Simulation summary

With r²SCAN, we obtain for Hf<sub>3</sub>SiO<sub>8</sub> (space group I-42m) a unit cell volume of 253.4 Å³ and a number of formula units Z of 2.

With r²SCAN, we obtain for uranium tetraaluminide (space group Imma) a unit cell volume of 380.2 Å³ and a number of formula units Z of 4.

With MACE-MPA-0 (machine-learned potential), we obtain for Co<sub>2</sub>NiAg<sub>2</sub>CuAl<sub>6</sub> (space group Pmm2) a unit cell volume (Z = 1) of 162.5 Å³.

With r²SCAN, we obtain for alpha-samarium sesquisulfide a unit cell volume (20 atoms) of 460.0 Å³.

With HSE06, we obtain for Co<sub>2</sub>Ni<sub>3</sub>Cu (space group P4/mmm) a unit cell volume (6 atoms) of 67.90 Å³.

With r²SCAN+rVV10, we obtain for Mg<sub>2</sub>Ni<sub>3</sub>In (space group R-3m) a unit cell volume (hexagonal axes, Z = 3) of 267.9 Å³.

Calculations on WC-type tantalum(IV) carbide with PBE yield a unit cell volume of 23.25 Å³ and a number of atoms in the cell of 2.

Calculations on Sr<sub>3</sub>ZrTiRuO<sub>9</sub> (space group P3m1) with PBEsol yield a unit cell volume of 187.8 Å³ and a number of atoms in the cell of 15.

Calculations on ScIn<sub>2</sub>N<sub>3</sub> (space group P3m1) with r²SCAN yield a unit cell volume of 91.56 Å³, a number of formula units Z of 1 and a volume per atom of 15.26 Å³.

With PET-OMat-S+D3(BJ) (machine-learned potential), we obtain for beta-krypton(II) fluoride (space group P4<sub>2</sub>/mnm) (remark: doubtful: it relaxed to a cell whose proportions differ from the given one's by over 8%) a unit cell volume (6 atoms) of 123.9 Å³ and a volume per atom of 20.65 Å³.

With r²SCAN+rVV10, we obtain for BaTe2Y (space group R-3m, no. 166) a unit cell volume (hexagonal axes, Z = 3) of 416.8 Å³.

Calculations on K<sub>2</sub>HgSn (space group P6<sub>3</sub>/mmc) with r²SCANh yield a unit cell volume (Z = 2) of 284.2 Å³.

With PBEsol, we obtain for In<sub>3</sub>PAs<sub>2</sub> (space group C222<sub>1</sub>) a unit cell volume (24 atoms) of 650.6 Å³.

With r²SCAN+D3(BJ), we obtain for AlGaGe<sub>2</sub>Se<sub>2</sub> (space group P2/m) a unit cell volume (12 atoms) of 289.4 Å³.

With HSE06, we obtain for hcp elemental cadmium a unit cell volume (2 atoms) of 44.36 Å³ and a volume per atom of 22.18 Å³.

Calculations on Sc<sub>2</sub>BC<sub>2</sub> (space group I4/mmm) with r²SCAN yield a unit cell volume (Z = 2) of 118.4 Å³ and a volume per atom of 11.84 Å³.

Calculations on NbSn2Se6 (space group C2/m) with r²SCAN+D3(BJ) yield a unit cell volume of 457.0 Å³ and a number of atoms in the cell of 18.

Calculations on InAu<sub>3</sub> (space group Fm-3m) with r²SCAN yield a unit cell volume (16 atoms) of 295.8 Å³ and a volume per atom of 18.49 Å³.

With vdW-DF3-opt2, we obtain for In<sub>4</sub>PAs<sub>2</sub>Sb (space group P-42m) a unit cell volume (8 atoms) of 237.5 Å³ and a volume per atom of 29.69 Å³.

Calculations on ZrRe6B3 (space group P63mc) with r²SCAN yield a unit cell volume of 249.8 Å³ and a number of atoms in the cell of 20.

Calculations on LaRu<sub>2</sub>As<sub>2</sub> (space group I4/mmm) with PBEsol yield a unit cell volume of 183.1 Å³ and a number of formula units Z of 2.

Calculations on TiMoN (space group P4/nmm) with r²SCAN+rVV10 yield a unit cell volume (Z = 2) of 70.28 Å³.

With SCAN+rVV10, we obtain for Pb3Cl4Br2 (space group P-3m1) a unit cell volume (9 atoms) of 266.7 Å³ and a volume per atom of 29.63 Å³.

Calculations on NbRu<sub>5</sub>Si<sub>4</sub> (space group P4/mmm) with r²SCAN yield a unit cell volume of 130.1 Å³, a number of atoms in the cell of 10 and a volume per atom of 13.01 Å³.